Compound, Symmetry, Theory, Result
Ta2Mo5, R-3m, DFT (r2SCAN), E_hull 6 meV/atom; cohesive energy 6.45 eV per atom; density of states at the Fermi level 0.44 per eV per atom; band-structure Sommerfeld coefficient γ_band 7.35 mJ/(mol K²); volumetric mass density 12.32 g/cm^3; heat of formation with spin-orbit effects included -0.157 eV per atom
IrO6ScSr3, "R-3c, no. 167", DFT (r2SCAN), phonon entropy S_ph(50 K) 14 J/(mol K); phonon entropy S_ph(100 K) 62 J/(mol K); phonon entropy S_ph(200 K) 162 J/(mol K); phonon entropy S_ph(298 K) 244 J/(mol K); phonon entropy S_ph(600 K) 415 J/(mol K); phonon entropy S_ph(1000 K) 550 J/(mol K)
Ga7Pt8SbSn8, "F-43m, no. 216", "r2SCAN, harmonic", "ω_upper/ω_lower of the lowest phonon gap (r2SCAN, 1 if none) 1; E_ZPE (r2SCAN) 22.7 meV/atom; harmonic vibrational entropy at 298 K from r2SCAN 977 J/(mol K)"
CrW7, "R-3m, no. 166", DFT (r2SCAN), E_hull 74 meV/atom; cohesive energy 7.33 eV per atom; density of states at the Fermi level 0.42 per eV per atom; band-structure Sommerfeld coefficient γ_band 8.00 mJ/(mol K²); volumetric mass density 18.02 g/cm^3; heat of formation with spin-orbit effects included 0.078 eV per atom
B33 HfPt, Cmcm, DFT (r2SCAN), heat capacity C_v at 50 K 22.8 J/(mol K); heat capacity C_v at 100 K 39.8 J/(mol K); heat capacity C_v at 200 K 47.0 J/(mol K); heat capacity C_v at 298 K 48.6 J/(mol K); heat capacity C_v at 600 K 49.6 J/(mol K); heat capacity C_v at 1000 K 49.8 J/(mol K)
GaN4Sc3, "Pmmm, no. 47", PET-OMAD-S (machine-learned potential), lowest ω_opt(Γ) (< 0 if imaginary) 108.2 cm⁻¹; isotropically averaged linear thermal expansion coefficient (TEC) at 300 K 10.96 ppm/°C; macroscopic Grüneisen parameter at 300 K 2.232; heat capacity at constant pressure (300 K) 157.04 J/(mol K); standard entropy at 298.15 K 138.16 J/(mol K)
FeGaMnV, "F-43m, no. 216", PBEsol+DMFT, electronic specific-heat coefficient γ 30.868 mJ/(mol K²)
NiPtZn, "Cm, no. 8", DFT (r2SCAN), E_hull 60 meV/atom; cohesive energy 4.30 eV per atom; density of states at the Fermi level 0.49 per eV per atom; band-structure Sommerfeld coefficient γ_band 3.45 mJ/(mol K²); volumetric mass density 13.55 g/cm^3; heat of formation with spin-orbit effects included -0.345 eV per atom
Al5Mn, "I4/mcm, no. 140", DFT (r2SCAN), E_hull 89 meV/atom; cohesive energy 3.60 eV per atom; density of states at the Fermi level 0.46 per eV per atom; band-structure Sommerfeld coefficient γ_band 6.54 mJ/(mol K²); volumetric mass density 3.22 g/cm^3
Al3IrMo, "Pnma, no. 62", "PET-OMat, harmonic, at constant volume, on a structure that the potential relaxed and DFT didn't", harmonic phonon heat capacity at 298 K calculated with a machine-learned potential 111.0 J/(mol K)
bulk PtAl2, -, DFT (r2SCAN), relative formation volume 9.19 %; formation energy relative to the pure elements -279.6 kJ/mol; energy relative to competing phases -8.7 kJ/mol
Pb2As3O6Cl, Pnma, r2SCAN+rVV10, phonon entropy S_ph(50 K) 52 J/(mol K); phonon entropy S_ph(100 K) 128 J/(mol K); phonon entropy S_ph(200 K) 250 J/(mol K); phonon entropy S_ph(298 K) 341 J/(mol K); phonon entropy S_ph(600 K) 527 J/(mol K); phonon entropy S_ph(1000 K) 674 J/(mol K)